compound, space group, method, remark, result
PbCaFeNbO6, F-43m, DFT-PBE, not the ground state, unit cell volume (40 atoms) 511.0 Å³
Cu2Al2TeS3, C2, DFT-r2SCAN, -, unit cell volume 325.8 Å³; number of formula units Z 2; volume per atom 20.36 Å³
Li2ZrMoO6, R3, DFT-PBE, -, volume of the unit cell (hexagonal axes) 331.3 Å³; number of formula units Z 3
Ba3Zr2Nb2O12, R-3m, DFT-PBEsol, -, "volume of the conventional unit cell (hexagonal axes, 57 atoms) 820.0 Å³; volume per atom 14.39 Å³"